[r2SCAN] Ag6Cu6Sb4SeS12 (I-43m): sizes of spin moments (with spin-orbit coupling, Cu) = 0.17 μB, net spin moment (with spin-orbit coupling) = 1.93 μB per formula unit
[r2SCAN+U] TiTaO₄ (Pc): energy above hull = 0.0 meV/atom, density = 7.18 g/cm³, formation energy with spin-orbit coupling = -3.233 eV/atom
[r2SCAN + spin-orbit coupling] Fr5AuPoO2 (P4/mmm): r2SCAN gap with the coupling = 0.82 eV
[r2SCAN] Ti₂Ni (Fd3̄m), (110) surface: surface energy = 2.18 J/m2
[PBEsol] MgPdAs (I4/mmm), (112) surface: surface energy = 0.87 J/m2
[r2SCAN] Mg₃Y₃Au₂Cu (P6̄2m), +2.4% biaxial strain in the (11-20) plane: lattice constant a = 7.674 Å, lattice constant c = 4.103 Å, density = 6.491 g/cm³, mean distance to the nearest neighbour = 2.865 Å, shortest distance from Cu to its first shell of neighbours = 2.706 Å, longest distance from Cu to its first shell of neighbours = 2.755 Å
[r2SCAN] La₄Ti₃O₁₂ (R3̄), at 600 K: frequency below which heat is carried (50%) = 65 cm-1, frequency below which heat is carried (90%) = 326 cm-1
[PBEsol] TiFeCoGa (F4̄3m), (110) surface, 4.1 Å film: surface energy = 2.40 J/m2
[r2SCAN+rVV10 with HSE06 band edges] WMoS4 (Amm2), Nb on W's site: transition level above valence band (0/-1) = 0.10 eV, transition level below conduction band (0/-1) = 1.43 eV
[r2SCAN] LaRhTe (P3m1): elastic constant (C11) = 141 GPa, elastic constant (C12) = 138 GPa, elastic constant (C13) = 56.8 GPa, elastic constant (C33) = 110 GPa, elastic constant (C44) = 38.2 GPa, elastic constant (C14) = 0.0 GPa
[MACE-MPA-0 (machine-learned potential)] Sn₄CSi₃ (Amm2): elastic Debye temperature = 258.7 K
[r2SCAN] La₃Mg₂Pd₃ (P6₃/mcm): mean Bader basin volume (La) = 26.0 Å³, mean Bader basin volume (Mg) = 8.1 Å³, mean Bader basin volume (Pd) = 32.9 Å³
[PBEsol] Hg₂Zn₃S₃Se₂ (R3m): volume = 22.8 Å³/atom
[r2SCAN] Ti2NiGe2 (C2/m): shear modulus = 73.8 GPa, Young's modulus = 191 GPa, Poisson ratio = 0.29, density = 6.75 g/cm³, hydrostatic bulk modulus = 153 GPa
[r2SCAN+rVV10] Sr₅Te₄Se (I4/mmm), at 600 K: frequency below which heat is carried (50%) = 52 cm-1, frequency below which heat is carried (90%) = 93 cm-1
[r2SCAN + spin-orbit coupling] Cu₂HgO₄ (I4₁/a) (remark: The undoped crystal's own electrons and holes change the coefficient by 10 μV/K or more up to 10²⁰ per cm³ at 600 K and up to 10²¹ at 900 K, and the second set's often at heavier doping and lower temperature too. Those values, of which some even have their sign reversed, hang on the gap, and on giving electrons and holes the same relaxation time. r2SCAN usually makes a gap too narrow. HSE06 gives these bands a gap of 1.58 eV): undoped Seebeck coefficient (300 K) = -425 μV/K, undoped Seebeck coefficient (600 K) = -289 μV/K, undoped Seebeck coefficient (900 K) = -228 μV/K